Formula, Space group, Functional, Result
rhombohedral LaCo, "R3̄m, No. 166", r2SCAN, unit cell volume (hexagonal axes) 308.0 Å³; number of formula units Z 6
tetragonal FeNi₃, "I4/mmm, No. 139", PBEsol, unit cell volume 84.74 Å³; number of formula units Z 2; volume per atom 10.59 Å³
monoclinic OsSi₂₂O₄₄(PO₄), "C2, No. 5", r2SCAN, cell volume (Z = 2) 1896 Å³
NbSe2Br2, C2/m, rev-vdW-DF2, unit cell volume 513.2 Å³; number of formula units Z 4
tetragonal Zr₄Al₁₁, "I4/mmm, No. 139", r2SCAN, unit cell volume 539.4 Å³; number of atoms in the cell 30
monoclinic HfTiS₆, "Pm, No. 6", PBE+D3(BJ), unit-cell volume (8 atoms) 151.1 Å³
orthorhombic Sc₃P₂, "Pnma, No. 62", r2SCAN, cell volume (Z = 4) 378.0 Å³
orthorhombic Ta₂NiPt₃, "Pmm2, No. 25", r2SCAN, unit cell volume 90.84 Å³; number of atoms in the cell 6
tetragonal Na₂InAlTe₄, "I4̄, No. 82", r2SCAN, unit-cell volume 575.0 Å³; number of formula units Z 2; volume per atom 35.94 Å³
triclinic Li₃SrSiO₃N, "P1̄, No. 2", r2SCAN, unit cell volume (Z = 4) 393.5 Å³
monoclinic ZnZrNb₂O₈, "C2/c, No. 15", r2SCAN, cell volume (48 atoms) 538.6 Å³
rhombohedral SnCd₃SeTe₃, "R3m, No. 160", r2SCAN, "unit-cell volume (hexagonal axes, Z = 3) 866.2 Å³"
rock-salt TiC, Fm-3m, GFN1-xTB (tight binding), cell volume 78.38 Å³; number of atoms in the cell 8; volume per atom 9.798 Å³
orthorhombic Al₂S₃, "Imm2, No. 44", PET-MAD-S 1.6 (machine-learned potential), cell volume 218.4 Å³; number of formula units Z 2
cubic InSn, "Pm3̄m, No. 221", vdW-DF3-opt2, unit cell volume (2 atoms) 53.97 Å³
rhombohedral Ho₂CoGa₆Si₄, "R3̄m, No. 166", PBE, cell volume (hexagonal axes) 741.8 Å³; number of formula units Z 3; volume per atom 19.02 Å³